First-principles data

| crystal | symmetry | case | theory | remark | electron effective mass [electron masses] |
|---|---|---|---|---|---|
| La3NOS2 | C2/m | - | r2SCAN meta-GGA | - | 1.02 |
| Sc7BBr12 | R-3 | - | r2SCAN+rVV10 | - | 2.20 |
| Cd3Ga3Si2SbO14 | P321 | - | r2SCAN meta-GGA | - | 0.30 |
| Pb3ZnS4 | P4/mmm | - | optB88-vdW | - | 0.41 |
| Cs2LiIr(CN)6 | Fm-3m | - | r2SCAN meta-GGA | - | 3.20 |
| BiSbTe2Se2 | Cm | superlattice, 1/1 stacking | WC | doubtful: the gap is so narrow that the bands may be inverted | 0.18 |
| NaBiPaS4 | Imma | - | r2SCAN+rVV10 | - | 6.20 |
| CePaSi2O8 | I-4m2 | - | r2SCAN meta-GGA | - | 12.00 |
| Rb3LaY2S6 | C2/m | - | r2SCAN+rVV10 | - | 0.61 |
| RaHfS3 | Pm-3m | - | r2SCAN+rVV10 | - | 0.29 |
| Ba2B5O9Cl | Pnn2 | - | r2SCAN meta-GGA | - | 0.78 |
| CuAl2Se3I | Cm | - | r2SCAN+rVV10 | - | 0.25 |
| CsRbV2N4 | F-43m | - | SCAN | - | 0.25 |
| PbSrPBr | R3m | ε_[1-100] = +0.5%, uniaxial | r2SCAN meta-GGA | - | 0.27 |
| CsCuCdS2 | Cmme | - | TPSS | - | 0.38 |
| Ba5Ga4Te4S7 | Imm2 | - | r2SCAN+rVV10 | - | 0.28 |
| CuSeCl | Cmce | - | r2SCAN+rVV10 | - | 0.56 |
| CsRbLi2HfSe4 | P2 | - | DFT-LDA | - | 0.60 |
| NaGe2N3 | Cmc21 | - | r2SCAN meta-GGA | - | 0.29 |
| K2ReF8 | Pnma | - | r2SCAN meta-GGA | - | 27.00 |
| Li5CoH8 | Cmmm | - | r2SCAN meta-GGA | - | 1.00 |
| Ba4SiI4 | C2/m | - | r2SCAN+rVV10 | - | 0.48 |
| NbVO4 | P2/c | - | r2SCAN+U | - | 4.00 |
| AgZn2AlS4 | I-42m | - | r2SCAN meta-GGA | - | 0.22 |